Calculated properties

Compound & Space group & Method & Cell volume V (18 atoms) [Å³] \\
\hline
TaIr12In3B2 & P-4m2 & r2SCAN & 260.3 \\